{"compound": "Cd3ZnSe4", "space_group": "P-43m, No. 215", "system": "interstitial Se, in the growth that favours it most", "method": "r2SCAN+rVV10 with HSE06 band edges", "formation energy E_f of the defect with charge +3 for a Fermi level at the top of the valence band [eV]": 1.99, "formation energy E_f of the defect with charge +2 for a Fermi level at the top of the valence band [eV]": 1.39, "formation energy E_f of the defect with charge +1 for a Fermi level at the top of the valence band [eV]": 1.19, "formation energy E_f of the defect with charge 0 for a Fermi level at the top of the valence band [eV]": 1.54, "formation energy E_f of the defect with charge -1 for a Fermi level at the top of the valence band [eV]": 3.82, "formation energy E_f of the defect with charge -2 for a Fermi level at the top of the valence band [eV]": 5.46}
{"compound": "Bi2MgS4", "space_group": "C2/m, No. 12", "system": "Bi vacancy defect, site 4i at 0.35 0 0.14, in the growth that favours it most", "method": "r2SCAN with HSE06 band edges", "formation energy E_f of the defect with charge +1 for a Fermi level at the top of the valence band [eV]": 0.85, "formation energy E_f of the defect with charge 0 for a Fermi level at the top of the valence band [eV]": 2.35, "formation energy E_f of the defect with charge -1 for a Fermi level at the top of the valence band [eV]": 2.56, "formation energy E_f of the defect with charge -3 for a Fermi level at the top of the valence band [eV]": 4.46}
{"compound": "CBTS", "space_group": "P3121, No. 152", "system": "Ho incorporated on the Cu sublattice, in the growth that favours it most", "method": "r2SCAN with HSE06 band edges", "remark": "further charges may be stable", "formation energy E_f of the defect with charge +2 for a Fermi level at the top of the valence band [eV]": 1.28, "formation energy E_f of the defect with charge +1 for a Fermi level at the top of the valence band [eV]": 2.57, "formation energy E_f of the defect with charge 0 for a Fermi level at the top of the valence band [eV]": 3.12, "formation energy E_f of the defect with charge -1 for a Fermi level at the top of the valence band [eV]": 4.66, "formation energy E_f of the defect with charge -2 for a Fermi level at the top of the valence band [eV]": 6.13, "formation energy E_f of the defect with charge -3 for a Fermi level at the top of the valence band [eV]": 8.58}
{"compound": "SrMg3TiN4", "space_group": "I41/a, No. 88", "system": "Li incorporated on the Mg sublattice, site 16f at 0.02 0.41 0.56, in the growth that favours it most", "method": "r2SCAN with HSE06 band edges", "remark": "further charges may be stable", "formation energy E_f of the defect with charge +1 for a Fermi level at the top of the valence band [eV]": 2.65, "formation energy E_f of the defect with charge 0 for a Fermi level at the top of the valence band [eV]": 1.82, "formation energy E_f of the defect with charge -1 for a Fermi level at the top of the valence band [eV]": 2.34}
{"compound": "AgAlTeSe", "space_group": "I212121, No. 24", "system": "H at an interstitial site, in the growth that favours it most", "method": "r2SCAN+rVV10 with HSE06 band edges", "formation energy E_f of the defect with charge +1 for a Fermi level at the top of the valence band [eV]": 0.73, "formation energy E_f of the defect with charge -1 for a Fermi level at the top of the valence band [eV]": 2.84}
{"compound": "strontium metasilicate", "space_group": "Pm-3m, No. 221", "system": "Li incorporated on the Sr sublattice, in the growth that favours it most", "method": "r2SCAN with HSE06 band edges", "remark": "further charges may be stable", "formation energy E_f of the defect with charge +1 for a Fermi level at the top of the valence band [eV]": 2.54, "formation energy E_f of the defect with charge 0 for a Fermi level at the top of the valence band [eV]": 2.09, "formation energy E_f of the defect with charge -1 for a Fermi level at the top of the valence band [eV]": 2.72}
{"compound": "KC3O4N3", "space_group": "C2/m, No. 12", "system": "H at an interstitial site, in equilibrium with the phases into which the crystal would decompose", "method": "r2SCAN with HSE06 band edges", "formation energy E_f of the defect with charge +1 for a Fermi level at the top of the valence band [eV]": 0.08, "formation energy E_f of the defect with charge 0 for a Fermi level at the top of the valence band [eV]": 0.65, "formation energy E_f of the defect with charge -1 for a Fermi level at the top of the valence band [eV]": 2.86}
{"compound": "hafnium tetraiodide", "space_group": "C2/c, No. 15", "system": "interstitial Hf, in the growth that favours it most", "method": "r2SCAN+rVV10 with HSE06 band edges", "remark": "further charges may be stable", "formation energy E_f of the defect with charge -2 for a Fermi level at the top of the valence band [eV]": 7.44}
{"compound": "Na14Cd2O9", "space_group": "P-3, No. 147", "system": "Cl incorporated on the O sublattice, site 1a at 0 0 0, in the growth that favours it most", "method": "r2SCAN with HSE06 band edges", "formation energy E_f of the defect with charge +1 for a Fermi level at the top of the valence band [eV]": -1.70, "formation energy E_f of the defect with charge 0 for a Fermi level at the top of the valence band [eV]": 1.09}
{"compound": "PZT 50/50", "space_group": "R3m, No. 160", "system": "Mo at an interstitial site, in the growth that favours it most", "method": "r2SCAN with HSE06 band edges", "remark": "further charges may be stable", "formation energy E_f of the defect with charge +6 for a Fermi level at the top of the valence band [eV]": -7.31, "formation energy E_f of the defect with charge +5 for a Fermi level at the top of the valence band [eV]": -5.59, "formation energy E_f of the defect with charge +4 for a Fermi level at the top of the valence band [eV]": -3.86, "formation energy E_f of the defect with charge +1 for a Fermi level at the top of the valence band [eV]": 3.23, "formation energy E_f of the defect with charge 0 for a Fermi level at the top of the valence band [eV]": 6.29}
{"compound": "indium gallium zinc oxide", "space_group": "R3m, No. 160", "system": "Bi incorporated on the In sublattice, in the growth that favours it most", "method": "r2SCAN with HSE06 band edges", "remark": "further charges may be stable", "formation energy E_f of the defect with charge +2 for a Fermi level at the top of the valence band [eV]": -2.39, "formation energy E_f of the defect with charge +1 for a Fermi level at the top of the valence band [eV]": -0.97, "formation energy E_f of the defect with charge 0 for a Fermi level at the top of the valence band [eV]": 0.66}
{"compound": "C10H8CdN6S2", "space_group": "Cmce, No. 64", "system": "P incorporated on the N sublattice, site 16g at 0.17 0.08 0.15, in equilibrium with the phases into which the crystal would decompose", "method": "r2SCAN+rVV10 with HSE06 band edges", "formation energy E_f of the defect with charge 0 for a Fermi level at the top of the valence band [eV]": 2.78, "formation energy E_f of the defect with charge -1 for a Fermi level at the top of the valence band [eV]": 6.20}